First-principles data

According to r²SCAN, YbCmO₄ (space group R3̄m) has an E_coh per atom of 5.76 eV per atom, a N(E_F) of 0.69 per eV per atom, a Sommerfeld parameter γ from the bare DOS at E_F of 1.96 ×10⁻⁴ k_B/K per atom, a density of 10.71 g/cm3, a total magnetization of 4 μB per formula unit and an E_form (SOC) of -2.964 eV per atom.